Simulation summary

Ca3Mg2Zn (P4/mmm) was studied in r2SCAN meta-GGA, where its E above hull equals 24 meV/atom, its cohesive energy Ec equals 1.98 eV atom⁻¹, its total DOS at the Fermi energy equals 0.72 per eV per atom, its γ_band equals 10.20 mJ/(mol K²) and its density ρ equals 2.24 g/cm^3.